DFT results

NdPm2SmN4 (#10) / r2SCAN / me* (DOS) 0.40 m_e / conduction band effective density of states Nc at 300 K 6.3e+18 cm⁻³ / gap to the next-higher conduction band 0.00 eV / hole eff. mass 0.48 m_e / valence band DOS mass 1.1 m_e / NV (300 K) 3.1e+19 cm⁻³
La3GaSe6 (Cmc21) / r2SCAN+rVV10 / me* (DOS) 2.2 m_e / conduction band effective density of states Nc at 300 K 8.3e+19 cm⁻³ / gap to the next-higher conduction band 0.00 eV / hole eff. mass 1.5 m_e / valence band DOS mass 2.3 m_e / NV (300 K) 8.9e+19 cm⁻³
CsLaCuCl5 (#15) / r2SCAN+rVV10 / me* (DOS) 41 m_e / conduction band effective density of states Nc at 300 K 6.7e+21 cm⁻³ / gap to the next-higher conduction band 0.00 eV / hole eff. mass 18 m_e / valence band DOS mass 19 m_e / NV (300 K) 2.1e+21 cm⁻³
Gd4TiO4Se4 (C2/m) / r2SCAN / me* (DOS) 1.7 m_e / conduction band effective density of states Nc at 300 K 5.5e+19 cm⁻³ / spacing of the two lowest conduction bands in the spin channel of the CBM 0.80 eV / hole eff. mass 1.1 m_e / valence band DOS mass 3.8 m_e / NV (300 K) 1.9e+20 cm⁻³
Cu2CoGeSe4 (#82) / r2SCAN / me* (DOS) 0.63 m_e / conduction band effective density of states Nc at 300 K 1.3e+19 cm⁻³ / spacing of the two lowest conduction bands in the spin channel of the CBM 0.35 eV / hole eff. mass 0.70 m_e / valence band DOS mass 0.81 m_e / NV (300 K) 1.8e+19 cm⁻³
ordered CaI0.5Br1.5 (#164) / r2SCAN+rVV10 / me* (DOS) 1.0 m_e / conduction band effective density of states Nc at 300 K 2.6e+19 cm⁻³ / gap to the next-higher conduction band 0.10 eV / hole eff. mass 1.3 m_e / valence band DOS mass 1.8 m_e / NV (300 K) 6e+19 cm⁻³
wurtzite-stannite Cu2ZnGeS4 / r2SCAN / me* (DOS) 0.20 m_e / conduction band effective density of states Nc at 300 K 2.3e+18 cm⁻³ / gap to the next-higher conduction band 0.37 eV / hole eff. mass 0.89 m_e / valence band DOS mass 1.1 m_e / NV (300 K) 3.1e+19 cm⁻³
spinel Y2CdSe4 / r2SCAN+rVV10 / me* (DOS) 0.21 m_e / conduction band effective density of states Nc at 300 K 2.5e+18 cm⁻³ / gap to the next-higher conduction band 1.18 eV / hole eff. mass 0.86 m_e / valence band DOS mass 2.1 m_e / NV (300 K) 7.8e+19 cm⁻³
RbZn2AsH2 (#63) / r2SCAN / me* (DOS) 2.0 m_e / conduction band effective density of states Nc at 300 K 6.9e+19 cm⁻³ / gap to the next-higher conduction band 0.67 eV / hole eff. mass 1.1 m_e / valence band DOS mass 1.5 m_e / NV (300 K) 4.8e+19 cm⁻³
Ru2O5 (#12) / r2SCAN / me* (DOS) 6.7 m_e / conduction band effective density of states Nc at 300 K 4.3e+20 cm⁻³ / spacing of the two lowest conduction bands in the spin channel of the CBM 0.42 eV / hole eff. mass 1.5 m_e / valence band DOS mass 3.7 m_e / NV (300 K) 1.8e+20 cm⁻³
RbYBe2Cl8 (#148) / r2SCAN+rVV10 / me* (DOS) 9.0 m_e / conduction band effective density of states Nc at 300 K 6.8e+20 cm⁻³ / gap to the next-higher conduction band 0.00 eV / hole eff. mass 6.6 m_e / valence band DOS mass 10 m_e / NV (300 K) 8.3e+20 cm⁻³
K2Mn(CO3)2 (R-3m) / r2SCAN+U / me* (DOS) 1.1 m_e / conduction band effective density of states Nc at 300 K 2.9e+19 cm⁻³ / spacing of the two lowest conduction bands in the spin channel of the CBM 0.65 eV / hole eff. mass 2.1 m_e / valence band DOS mass 4.7 m_e / NV (300 K) 2.5e+20 cm⁻³
RbTaN2 (#122) / r2SCAN / me* (DOS) 1.1 m_e / conduction band effective density of states Nc at 300 K 2.7e+19 cm⁻³ / gap to the next-higher conduction band 0.37 eV / hole eff. mass 0.91 m_e / valence band DOS mass 1.6 m_e / NV (300 K) 4.9e+19 cm⁻³
Tl2NpW3O12 (#166) / r2SCAN / me* (DOS) 1.2 m_e / conduction band effective density of states Nc at 300 K 3.2e+19 cm⁻³ / spacing of the two lowest conduction bands in the spin channel of the CBM 0.00 eV / energy separation to the opposite-spin conduction band minimum 0.31 eV / hole eff. mass 6.5 m_e / valence band DOS mass 4.4 m_e
CeAcTaN4 (#63) / r2SCAN / me* (DOS) 4.0 m_e / conduction band effective density of states Nc at 300 K 2e+20 cm⁻³ / gap to the next-higher conduction band 0.03 eV / hole eff. mass 0.43 m_e / valence band DOS mass 1.1 m_e / NV (300 K) 3.1e+19 cm⁻³
Cs2PbSn2Se4 (#12) / r2SCAN+rVV10 / me* (DOS) 0.92 m_e / conduction band effective density of states Nc at 300 K 2.2e+19 cm⁻³ / gap to the next-higher conduction band 0.39 eV / hole eff. mass 0.64 m_e / valence band DOS mass 2.7 m_e / NV (300 K) 1.1e+20 cm⁻³